We ran r²SCAN on triclinic ZnBaSi3O8 in No. 2 (temperature: 300 K) and found that its ω at 50% κph accumulation is 43 cm-1 and its ω at 90% κph accumulation is 265 cm-1. When ZnP2 in Pna21 (at 300 K) is calculated with r²SCAN, the ω at 50% κph accumulation is 47 cm-1 and the ω at 90% κph accumulation is 88 cm-1. When trigonal barium zirconium tin oxide Ba3ZrSn2O9 in No. 164 (temperature: 300 K) is calculated with r²SCAN, the ω at 50% κph accumulation is 77 cm-1 and the ω at 90% κph accumulation is 255 cm-1. We ran r2SCAN+rVV10 on orthorhombic Sr5As2OSe in No. 36 (temperature: 600 K) and found that its ω at 50% κph accumulation is 41 cm-1 and its ω at 90% κph accumulation is 147 cm-1.